HfN3TiZr in Imm2 / MACE-MPA-0 (machine-learned potential) / cell volume V 135.2 Å³ / number of atoms in the cell 12 / volume per atom 11.27 Å³
As2Li3Ni in Pn-3m / DFT-PBE / cell volume (Z = 2) 192.8 Å³
ordered Ba4BiAs0.5P0.5 in Amm2 / MACE-MPA-0 (machine-learned potential) / unit-cell volume 996.2 Å³ / number of atoms in the cell 24
Ti8CN3 in C222 / PET-MAD-S 1.6 (machine-learned potential) / cell volume V 306.1 Å³ / number of formula units Z 2
PtSe8Sn2Ti in P2/m / r2SCAN+D3(BJ) / cell volume V (12 atoms) 292.4 Å³
Pt2Si3 in P63/mmc / DFT-r2SCAN / cell volume 159.1 Å³ / number of atoms in the cell 10 / volume per atom 15.91 Å³
indium(II) telluride-II / DFT-PBEsol / volume of the unit cell 233.9 Å³ / number of atoms in the cell 8 / volume per atom 29.23 Å³
Al2HfO5 in Cmcm / MACE-MPA-0 (machine-learned potential) / unit cell volume 360.2 Å³ / number of formula units Z 4
AlC2Mn4Sn in P-6m2 / SevenNet-0 (machine-learned potential) (remark: not the ground state) / volume of the conventional unit cell (8 atoms) 95.00 Å³
ZnPt in Pm-3m / DFT (LDA) / cell volume (2 atoms) 27.02 Å³
BaSrCuO3 in Imm2 / DFT-PBE / cell volume (Z = 2) 197.0 Å³ / volume per atom 16.41 Å³
Ru4Ir5 in I4/mmm / DFT-r2SCAN / unit cell volume (Z = 2) 250.0 Å³